DFT results

With derived from displacements and Berry phases for the dielectric response (r2SCAN+U), we obtain for CuAs2O6 in #12 a lowest polar phonon frequency of 139 cm-1.